{"compound": "RbCaReO5", "space_group": "Cmcm, #63", "method": "r²SCAN", "conventional cell volume [Å³]": 531.5, "number of atoms in the cell": 32, "volume per atom [Å³]": 16.61}
{"compound": "SrYFeO4", "space_group": "Pmma, #51", "method": "r2SCAN+U", "conventional cell volume [Å³]": 390.3, "number of atoms in the cell": 28}
{"compound": "Ce2PtAs2", "space_group": "P63/mmc", "method": "r²SCAN", "conventional cell volume [Å³]": 245.5, "number of atoms in the cell": 10}
{"compound": "ZrPd2In", "space_group": "P4/mmm, #123", "method": "HSE", "conventional cell volume (Z = 1) [Å³]": 73.65}
{"compound": "Ba5Ca3Nb9O27", "space_group": "Cm, #8", "method": "r²SCAN", "conventional cell volume [Å³]": 1248, "number of formula units Z": 2}
{"compound": "titanium(II) telluride", "space_group": "I41md, #109", "method": "r2SCAN+SOC", "conventional cell volume [Å³]": 169.7, "number of formula units Z": 4}
{"compound": "TlBiHf2O6", "space_group": "Pmc21, #26", "method": "r²SCAN", "conventional cell volume (Z = 2) [Å³]": 286.2, "volume per atom [Å³]": 14.31}
{"compound": "ZrTiN2", "space_group": "P-6m2, #187", "method": "PET-MAD-S 1.6 (machine-learned potential)", "conventional cell volume [Å³]": 43.15, "number of formula units Z": 1}
{"compound": "CaAs2", "space_group": "P21/m, #11", "method": "MACE-MPA-0 (machine-learned potential)", "conventional cell volume [Å³]": 137.6, "number of atoms in the cell": 6}
{"compound": "NiCu", "space_group": "Pm-3m", "method": "r²SCAN", "conventional cell volume [Å³]": 21.83, "number of atoms in the cell": 2}
{"compound": "Ag5SbS4", "space_group": "Cmc21", "method": "vdW-DF2", "conventional cell volume [Å³]": 1009, "number of formula units Z": 4}
{"compound": "Pt12Si5", "space_group": "I4/m, #87", "method": "r²SCAN", "conventional cell volume [Å³]": 501.8, "number of formula units Z": 2}